{"formula": "Cr2MnRb2Se6", "sg": "C2/m, No. 12", "xc": "DFT-HSE06", "theoretical minimum direct band gap [eV]": 0.72}
{"formula": "C8H20Br2N2", "sg": "P2_1/c, No. 14", "xc": "DFT-HSE06", "theoretical minimum direct band gap [eV]": 6.27, "theoretical Eg (with SOC) [eV]": 6.13}